DFT results

We ran r2SCAN on the (110) Cs₂NaGdCl₆ surface (space group Fm3̄m) and found that its surface energy is 0.2 J/m². We ran r2SCAN on the (111) surface of ScCuGe (space group F-43m) and found that its surface energy is 1.7 J/m². When the (011̄2) NaMn(CN)₃ surface (space group R3̄) (N-terminated, with NaC beneath) is calculated with r2SCAN, the surface energy is 0.4 J/m². When the (101̄2) Ba₂AgAsSe surface (space group P6₃/mmc) is calculated with r²SCAN+rVV10, the surface energy is 0.8 J/m². When the (221̄) Ag₅InSn surface (space group C2/c) is calculated with r2SCAN, the surface energy is 0.8 J/m². When the (001) La₂Y₃Ni₂ surface (space group C2/m) (Y-terminated, with Ni beneath) is calculated with r2SCAN, the surface energy is 1.0 J/m². When the (11-20) surface of Sr3ZnPtO6 (space group R-3c) (ending in 2 Sr over 2 O) is calculated with r2SCAN, the surface energy is 1.0 J/m². When the (0001) Sr₄Hf₃Si(BO₃)₈ surface (space group R3̄) is calculated with r2SCAN, the surface energy is 1.0 J/m². We ran r²SCAN+rVV10 on the (102) Se₅S surface (space group P2/c) (remark: perhaps lowered by a distortion) and found that its surface energy is 0.2 J/m². We ran r2SCAN on the (100) AgCu₂AsS₄ surface (space group I4̄) and found that its surface energy is 0.4 J/m². We ran r2SCAN on the (213̄0) YZrRe₃Os surface (space group P6̄m2) and found that its surface energy is 2.6 J/m². We ran r2SCAN on the (001) LaAuZn₃ surface (space group Cmcm) (terminated by a half layer of Zn, with LaAuZn beneath) and found that its surface energy is 1.1 J/m². We ran r2SCAN on the (110) Cu₃SiTe₄ surface (space group I4̄2m) and found that its surface energy is 0.5 J/m². When the (011̄3) Cd₃TeSeS surface (space group P3m1) is calculated with r²SCAN+rVV10, the surface energy is 0.5 J/m². When the (111̄) PdSO₄ surface (space group C2/c) (O-terminated, with SO beneath) is calculated with r2SCAN, the surface energy is 0.6 J/m². When the (101) surface of Ba3Gd2O7 (space group I4/mmm) (ending in half a plane of Ba over O) is calculated with r2SCAN, the surface energy is 0.7 J/m². When the (102̄) ordered Sn₀.₂₅Ge₂.₇₅N₄ surface (space group Pm) is calculated with r2SCAN (remark: may be polar), the surface energy is 1.6 J/m². When the (112̄0) CaScB₄ surface (space group P6/mmm) (4.8 Å thick) is calculated with PBEsol, the surface energy is 2.5 J/m². We ran r2SCAN on the (111) Ca₄Ir₇As₆ surface (space group Im3̄m) and found that its surface energy is 1.1 J/m². We ran r²SCAN+rVV10 on the (010) Ba₃PtS₂ surface (space group Immm) (Ba₃PtS₂-terminated, with Ba₃PtS₂ beneath) and found that its surface energy is 0.5 J/m². We ran LDA on the (101) NiSi surface (space group P4/mmm) (10.1 Å thick) (remark: doubtful: it includes the strain energy of another functional's geometry) and found that its surface energy is 1.0 J/m². We ran r²SCAN+rVV10 on the (112̄0) NaAgCdS₂ surface (space group P3m1) and found that its surface energy is 0.5 J/m². When the (132) GdGa₁₈B₅N₂₄ surface (space group P1) is calculated with r2SCAN (remark: may be polar), the surface energy is 1.5 J/m². We ran r2SCAN on the (121) surface of NiPt4 (space group I4/m) (ending in NiPt4 over NiPt4) and found that its surface energy is 1.7 J/m².